DFT results

With r²SCAN, we obtain for CaIn6Sn2 (space group P-3m1) an energy of formation of -0.14 eV per atom.